Formula, Symmetry, Functional, Remark, Alloy formation energy referenced to the P63/mmc phases of titanium and silver [meV atom⁻¹]
Ti3Ag, P63/mmc, SCAN+rVV10, doubtful: the cell and its end members may not have kept one structure, 54.42